With GGA-PBE, we obtain for TiTa2Ru3 [P4/mmm] a unit cell volume of 92.72 Å³ and a number of atoms in the cell of 6.
Calculations on Ag2CuO4 [I4_1/a] with r2SCAN+U yield a unit cell volume of 397.9 Å³ and a number of formula units Z of 4.
With TM, we obtain for Hf3RuZn2 [P4/mmm] a unit cell volume (Z = 1) of 102.2 Å³.
With PET-OMat-S (machine-learned potential), we obtain for silver indium diselenide [P3m1] a unit cell volume of 117.2 Å³ and a number of formula units Z of 1.
Calculations on IrPd21Ge8Te6 [Cm] with r²SCAN yield a unit cell volume of 1260 Å³, a number of atoms in the cell of 72 and a volume per atom of 17.50 Å³.
With r²SCAN, we obtain for Y4CoPd [C2/c] a unit cell volume (24 atoms) of 603.1 Å³.
Calculations on β-cadmium oxalate with r²SCAN yield a unit cell volume of 165.1 Å³ and a number of atoms in the cell of 14.
With MACE-MPA-0+D3(BJ) (machine-learned potential), we obtain for In2AlN3 [P3m1] a unit cell volume of 166.9 Å³, a number of formula units Z of 2 and a volume per atom of 13.91 Å³.
Calculations on TiNb2Br6 [P1] with r2SCAN+rVV10 yield a unit cell volume (Z = 2) of 457.6 Å³.
Calculations on Mg4Ir2SnGe [P-6m2] with r²SCAN yield a unit cell volume of 146.2 Å³, a number of formula units Z of 1 and a volume per atom of 18.27 Å³.
Calculations on K2MgGeSe4 [I-42m] with PET-MAD-S 1.6 (machine-learned potential) yield a unit cell volume of 434.6 Å³ and a number of formula units Z of 2.
With r²SCAN, we obtain for barium tellurate [P2_1/c] a unit cell volume (Z = 4) of 406.8 Å³ and a volume per atom of 16.95 Å³.
Calculations on Sr3ZnBi [C2/m] with r2SCAN+rVV10 yield a unit cell volume of 752.4 Å³, a number of atoms in the cell of 20 and a volume per atom of 37.62 Å³.
With HSE, we obtain for Hf2AgN [Cmcm] a unit cell volume of 252.2 Å³, a number of atoms in the cell of 16 and a volume per atom of 15.76 Å³.
Calculations on ScAuSe2 [P-3m1] with GGA-PBEsol yield a unit cell volume of 82.82 Å³, a number of atoms in the cell of 4 and a volume per atom of 20.71 Å³.
With B3LYP+SOC, we obtain for Al2SbP [P-4m2] a unit cell volume of 101.3 Å³ and a number of atoms in the cell of 4.